Within r2SCAN meta-GGA, orthorhombic PdSi is found to have a unit cell volume of 118.0 Å³, a number of atoms in the cell of 8 and a volume per atom of 14.76 Å³.
Mg2CdSnS4 in R3m was studied in PET-MAD-S 1.6 (machine-learned potential), where its unit cell volume (hexagonal axes) equals 480.2 Å³ and its number of atoms in the cell equals 24.
LiFeO3 in Pnna was studied in GGA-PBEsol (remark: not the ground state), where its conventional cell volume equals 178.3 Å³ and its number of formula units Z equals 4.
AlB3As4 in Cm was studied in r2SCAN meta-GGA, where its volume of the conventional unit cell equals 254.2 Å³, its number of atoms in the cell equals 16 and its volume per atom equals 15.89 Å³.
Within r2SCAN meta-GGA, BaSrAl in I4mm is found to have a unit-cell volume (6 atoms) of 253.7 Å³.
Within r2SCAN meta-GGA, α-Sn is found to have a volume of the unit cell of 281.5 Å³ and a number of atoms in the cell of 8.
Within mBEEF, MoPdSe4 in P2_1/c is found to have a unit cell volume of 231.4 Å³ and a number of atoms in the cell of 12.
Ti5Ni8Ga3 in Pm-3m was studied in GGA-PBEsol, where its volume of the conventional unit cell (Z = 1) equals 201.1 Å³ and its volume per atom equals 12.57 Å³.
Within r2SCAN meta-GGA, HfZrSi2O8 in I-4 is found to have a unit cell volume of 234.7 Å³ and a number of formula units Z of 2.
Within r2SCAN+rVV10, RhSbTeO6 in P2_1 is found to have a volume of the unit cell of 863.3 Å³ and a number of atoms in the cell of 72.
TiPt2S2Se4 in P3m1 was studied in optB88-vdW, where its cell volume V (9 atoms) equals 193.7 Å³ and its volume per atom equals 21.52 Å³.
Within revTPSS, Sr2CaWO6 in P21/c is found to have a unit-cell volume of 278.6 Å³ and a number of atoms in the cell of 20.
BaPbTi2O6 in P4mm was studied in GGA-PBE, where its unit cell volume equals 135.1 Å³ and its number of atoms in the cell equals 10.
Within r2SCAN meta-GGA, Ba2LaSc4In3O2 in I4/mmm is found to have a unit-cell volume of 606.2 Å³ and a number of formula units Z of 2.
Within SCAN+rVV10, MgGa2Se4 in P-42m is found to have a unit cell volume of 174.8 Å³, a number of atoms in the cell of 7 and a volume per atom of 24.97 Å³.
ordered InSb0.5P0.5 in P-4m2 was studied in DFT-LDA, where its volume of the conventional unit cell (4 atoms) equals 114.8 Å³.